DFT results

Compound & Space group & System & Method & Remark & Result \\
\hline
HfNbCu$_2$Si$_4$ & P4mm & - & r2SCAN meta-GGA & - & elastic constant (C11) 286 GPa; elastic constant (C12) 110 GPa; elastic constant (C13) 102 GPa; elastic constant (C33) 232 GPa; elastic constant (C44) 131 GPa; elastic constant (C66) 137 GPa \\
Zr$_8$C$_3$N$_5$ & Cm & neutral N vacancy defect (Vac$_{\mathrm{N}}$) (site 4 of 5), 48-atom simulation cell & GGA-PBEsol & doubtful & density of states within about 0.4 eV of the Fermi level 0.262 states/eV per atom \\
Na4ReN3 & Cc & - & r2SCAN meta-GGA & - & net magnetic moment 0.00 μB per atom \\
(10$\bar{2}$) Li$_6$Cd$_5$SnSb$_4$ surface & P1 & - & r2SCAN+rVV10 & - & surface energy 0.59 J/m² \\
MgB & R$\bar{3}$m & - & r2SCAN meta-GGA & - & unscreened plasma energy of free electrons 5.81 eV; least unscreened plasma energy over polarisations 4.90 eV; lowest plasmon 4.40 eV; width of clear window above plasmon 0.00 eV; plasmonic quality −ε1/ε2 at 633 nm 1.5; sunlight absorbed by an opaque piece 29 % \\
Nb6InSb & Pm-3 & - & r2SCAN meta-GGA & - & reflectance (450 nm) 55 %; reflectance (550 nm) 53 %; reflectance (633 nm) 57 %; reflectance (650 nm) 57 % \\
Y$_4$PdZn & F$\bar{4}$3m & - & r2SCAN meta-GGA & - & field gradient Vzz (Pd) 13.8 ×10²¹ V/m²; field gradient's asymmetry (Pd) 0.00; quadrupole coupling size (Pd) 220 MHz; highest NQR line (Pd) 65.9 MHz; field gradient Vzz (Zn) 2.28 ×10²¹ V/m²; field gradient's asymmetry (Zn) 0.00 \\
Sr$_2$GaTaO$_6$ & C2/m & calculated at 600 K & r2SCAN meta-GGA & - & frequency below which heat is carried in 100 nm grains (50%) 150 cm-1; frequency below which heat is carried in 100 nm grains (90%) 390 cm-1 \\
MgMo$_2$O$_5$ & Cmcm & - & r2SCAN+U & - & vibrational free energy (50 K) 69 meV/atom; vibrational free energy (100 K) 68 meV/atom; vibrational free energy (200 K) 61 meV/atom; vibrational free energy (298 K) 46 meV/atom; vibrational free energy (600 K) -35 meV/atom; vibrational free energy (1000 K) -197 meV/atom \\
C8H6AgN3 & P21/c & - & r2SCAN+rVV10 & - & energy above hull 232 meV/atom; cohesive energy 5.12 eV/atom; density 2.33 g/cm³ \\
lithiowodginite (LiTa$_3$O$_8$) & - & F replacing O (F$_{\mathrm{O}}$), 8f position, fractional coordinates 0.15, 0.05, 0.06, synthesis conditions most favouring the defect & r2SCAN with HSE06 band edges & further charges may be stable & formation energy with Fermi level in mid gap -1.33 eV \\
Sn$_3$GeO$_5$ & P2$_1$ & - & r2SCAN + spin-orbit coupling & - & undoped Seebeck coefficient (second, 900 K) -444 μV/K; undoped Seebeck coefficient (third, 900 K) 473 μV/K \\